orthorhombic AlPd6Fe in No. 65 was studied in DFT (r2SCAN), where its energy above hull equals 25 meV/atom, its cohesive energy equals 4.49 eV/atom, its states at Fermi level equals 0.46 per eV per atom, its unenhanced Sommerfeld coefficient equals 8.64 mJ/(mol K²) and its density equals 10.31 g/cm³. Within DFT (r2SCAN), tetragonal PdZn2O4 in No. 91 is found to have an isochoric heat capacity (50 K) of 18.2 J/(mol K), an isochoric heat capacity (100 K) of 52.5 J/(mol K), an isochoric heat capacity (200 K) of 105.0 J/(mol K), an isochoric heat capacity (298 K) of 133.7 J/(mol K), an isochoric heat capacity (600 K) of 162.4 J/(mol K) and an isochoric heat capacity (1000 K) of 170.1 J/(mol K). monoclinic In4SbS8 in No. 8 was studied in r2SCAN+rVV10, where its energy above hull equals 117 meV/atom, its cohesive energy equals 3.47 eV/atom, its states at Fermi level equals 0.05 per eV per atom, its unenhanced Sommerfeld coefficient equals 1.4 mJ/(mol K²), its density equals 4.26 g/cm³ and its formation energy with spin-orbit coupling equals -0.540 eV/atom. rhombohedral Co16VLa2 in No. 160 was studied in r2SCAN+DMFT at 600 K with a fixed double counting, where its magnetic ions' share of the states at the poorer edge of the gap by DMFT, taken as 0 if there is no gap or a wide band sets it equals 0.00 % and its electronic heat capacity coefficient by DMFT equals 194 mJ/(mol K²). tetragonal Zn2Cu4NiMg in No. 123 was studied in DFT (r2SCAN), where its energy above hull equals 84 meV/atom, its cohesive energy equals 3.17 eV/atom, its states at Fermi level equals 0.37 per eV per atom, its unenhanced Sommerfeld coefficient equals 7.04 mJ/(mol K²) and its density equals 7.77 g/cm³. Within DFT (r2SCAN), cubic SnCu3Ba4O9 in No. 223 is found to have an isochoric heat capacity (50 K) of 75 J/(mol K), an isochoric heat capacity (100 K) of 190 J/(mol K), an isochoric heat capacity (200 K) of 314 J/(mol K), an isochoric heat capacity (298 K) of 364 J/(mol K), an isochoric heat capacity (600 K) of 406 J/(mol K) and an isochoric heat capacity (1000 K) of 418 J/(mol K). Within DFT (r2SCAN), orthorhombic SnLaH in No. 63 is found to have an energy above hull of 0.0 meV/atom, a cohesive energy of 4.01 eV/atom, a states at Fermi level of 0.23 per eV per atom, an unenhanced Sommerfeld coefficient of 1.62 mJ/(mol K²), a density of 6.73 g/cm³ and a formation energy with spin-orbit coupling of -0.832 eV/atom. Within DFT (r2SCAN), hexagonal AlGaCa in No. 187 is found to have an energy above hull of 41 meV/atom, a cohesive energy of 3.28 eV/atom, a states at Fermi level of 0.41 per eV per atom, an unenhanced Sommerfeld coefficient of 2.88 mJ/(mol K²) and a density of 3.32 g/cm³. tetragonal SnRhSc2 in No. 123 was studied in PBEsol+DMFT, where its electronic heat capacity coefficient γ equals 4.992 mJ/(mol K²). Within DFT (r2SCAN), tetragonal Cr2Ra2OSe2F2 in No. 139 is found to have an energy above hull of 67 meV/atom, a cohesive energy of 4.57 eV/atom, a states at Fermi level of 0.12 per eV per atom, an unenhanced Sommerfeld coefficient of 2.43 mJ/(mol K²), a density of 6.94 g/cm³ and a formation energy with spin-orbit coupling of -2.401 eV/atom. Ti2RuZn in P4/mmm was studied in DFT (r2SCAN), where its energy above hull equals 38 meV/atom, its cohesive energy equals 4.80 eV/atom, its states at Fermi level equals 0.34 per eV per atom, its unenhanced Sommerfeld coefficient equals 3.20 mJ/(mol K²) and its density equals 7.34 g/cm³. Within DFT (r2SCAN), orthorhombic Zn3PtIr2Y2La in No. 38 is found to have an energy above hull of 19 meV/atom, a cohesive energy of 4.86 eV/atom, a states at Fermi level of 0.49 per eV per atom, an unenhanced Sommerfeld coefficient of 10.44 mJ/(mol K²), a density of 10.23 g/cm³ and a formation energy with spin-orbit coupling of -0.781 eV/atom. orthorhombic PdSrO2 in No. 67 was studied in DFT (r2SCAN), where its energy above hull equals 81 meV/atom, its cohesive energy equals 4.71 eV/atom, its states at Fermi level equals 0.38 per eV per atom, its unenhanced Sommerfeld coefficient equals 3.56 mJ/(mol K²) and its density equals 6.63 g/cm³. Within r2SCAN+rVV10, hexagonal boron(III) chloride (BCl3) in No. 176 is found to have a vibrational entropy (50 K) of 29.6 J/(mol K), a vibrational entropy (100 K) of 61.6 J/(mol K), a vibrational entropy (200 K) of 104.0 J/(mol K), a vibrational entropy (298 K) of 133.6 J/(mol K), a vibrational entropy (600 K) of 194.0 J/(mol K) and a vibrational entropy (1000 K) of 242.4 J/(mol K). Within r2SCAN+rVV10, monoclinic UPdSe4 in No. 10 is found to have an energy above hull of 91 meV/atom, a cohesive energy of 4.39 eV/atom, a states at Fermi level of 0.44 per eV per atom, an unenhanced Sommerfeld coefficient of 6.18 mJ/(mol K²), a density of 7.46 g/cm³ and a formation energy with spin-orbit coupling of -0.858 eV/atom. Within PBEsol+DMFT, rhombohedral Fe8VHf3 in No. 160 is found to have an electronic heat capacity coefficient γ of 138.2 mJ/(mol K²).